Computed values

formula & symmetry & method & result \\
\hline
WGe & P2$_1$3, cubic & DFT (PBE) & unit-cell volume 125.3 Å³; number of atoms in the cell 8; volume per atom 15.66 Å³ \\
ScFe$_6$Co$_6$ & R$\bar{3}$m, rhombohedral & DFT (r2SCAN) & unit-cell volume (hexagonal axes) 467.6 Å³; number of atoms in the cell 39 \\